At the r2SCANh level, InHf$_2$NbO$_8$ (space group P1) shows a net magnetic moment of 0.00 μB/formula unit.

According to DFT-PBEsol, ZnFeP2O7 (space group P1) (remark: another spin order may be lower) has a total magnetic moment of 4.00 μB/formula unit.

At the r2SCAN+U level, Ag$_4$NiTeO$_6$ (space group P$\bar{1}$) shows a total magnetic moment per formula unit of 2.00 μB.

According to DFT-PBEsol, Fe4CoMn3 (space group P4/mmm) (remark: doubtful; another spin order may be lower) has a magnetic moment of 2.86 μB per formula unit.

At the DFT (r2SCAN) level, Fe$_2$PtNi (space group C2/m) (remark: another spin order may be lower) shows a magnetic moment of 7.00 μB per formula unit.

At the DFT (r2SCAN) level, hexagonal Ni₃CoGdB (space group P6/mmm) shows a magnetic moment per formula unit of 0.00 μB.

At the DFT (r2SCAN) level, CaGaSb$_2$ (space group Pbam) shows a magnetic moment of 0.00 μB/formula unit.

According to DFT (r2SCAN), PaOsPO (space group P4/nmm) has a total magnetic moment per formula unit of 0.00 μB.